First-principles data

With r²SCAN+rVV10, we obtain for Cd5I4P2 (space group Cm) a volume of the conventional unit cell (Z = 2) of 750.6 Å³.
Calculations on kesterite-type Ag2GeS4Zn with DFT (PBEsol) yield a volume of the conventional unit cell of 333.7 Å³, a number of atoms in the cell of 16 and a volume per atom of 20.86 Å³.
Calculations on AuIrZnZr (space group I-4m2) with r2SCAN meta-GGA yield a volume of the conventional unit cell (8 atoms) of 131.3 Å³ and a volume per atom of 16.41 Å³.
Calculations on BiBr6K2Li (space group R3) with r2SCAN meta-GGA yield a volume of the conventional unit cell (hexagonal axes, 30 atoms) of 993.0 Å³.
With r2SCAN meta-GGA, we obtain for ZnFeS2 (space group P3m1) a volume of the conventional unit cell of 77.96 Å³ and a number of atoms in the cell of 4.
Calculations on SiO2 (silica) (space group I41/amd) with DFT (PBEsol) yield a volume of the conventional unit cell (Z = 4) of 105.1 Å³ and a volume per atom of 8.754 Å³.
Calculations on AsGa2InTe3 (space group Cm) with r²SCAN+rVV10 yield a volume of the conventional unit cell of 419.0 Å³, a number of atoms in the cell of 14 and a volume per atom of 29.93 Å³.
With r2SCAN meta-GGA, we obtain for BaO6Os2 (space group P4/mmm) a volume of the conventional unit cell of 118.5 Å³ and a number of atoms in the cell of 9.
Calculations on Ag5FI4 (space group I4/mmm) with DFT (PBEsol) yield a volume of the conventional unit cell (Z = 2) of 521.3 Å³.
With SevenNet-0 (machine-learned potential), we obtain for AsBaMn2N (space group I4mm) a volume of the conventional unit cell of 170.7 Å³ and a number of atoms in the cell of 10.
With DFT (PBEsol), we obtain for C2KNaPd (space group P3m1) a volume of the conventional unit cell (Z = 1) of 105.8 Å³.
Calculations on AcNaO6Ti2 (space group Amm2) with r2SCAN meta-GGA yield a volume of the conventional unit cell (Z = 2) of 240.0 Å³ and a volume per atom of 12.00 Å³.
Calculations on AgNaO (space group P4/mmm) with WC yield a volume of the conventional unit cell of 46.24 Å³ and a number of formula units Z of 1.
With DFT (PBE), we obtain for BrCs2I (space group P4/mmm) a volume of the conventional unit cell of 185.7 Å³, a number of formula units Z of 1 and a volume per atom of 46.44 Å³.
With r2SCAN meta-GGA, we obtain for Nb3SbS6 (space group P63/mcm) a volume of the conventional unit cell (20 atoms) of 406.6 Å³.
With WC, we obtain for Fe3Mn2Ni (space group P4/mmm) a volume of the conventional unit cell (Z = 1) of 65.44 Å³.
Calculations on Se6Si5 (space group F-43m) with r2SCAN meta-GGA yield a volume of the conventional unit cell (44 atoms) of 1186 Å³.
With MACE-MPA-0+D3(BJ) (machine-learned potential), we obtain for CaCdI2O2Pb (space group Cm) a volume of the conventional unit cell (Z = 2) of 343.5 Å³.
With rev-vdW-DF2, we obtain for tetragonal Heusler FeRh2Sn a volume of the conventional unit cell (Z = 2) of 119.6 Å³.
With DFT (PBEsol), we obtain for C2MoTi (space group R3m) a volume of the conventional unit cell (hexagonal axes, Z = 3) of 120.8 Å³.
With r2SCAN meta-GGA, we obtain for 2H-AlAuO2 a volume of the conventional unit cell of 88.96 Å³ and a number of formula units Z of 2.
Calculations on orthopyroxene-type manganese metagermanate with r²SCAN+U yield a volume of the conventional unit cell of 982.4 Å³ and a number of atoms in the cell of 80.
With r2SCAN meta-GGA, we obtain for Li3Pb (space group Fm-3m) a volume of the conventional unit cell (16 atoms) of 296.2 Å³.
With r2SCAN meta-GGA, we obtain for HfO11Sc2Si3 (space group Pn-3) a volume of the conventional unit cell (Z = 4) of 614.7 Å³ and a volume per atom of 9.040 Å³.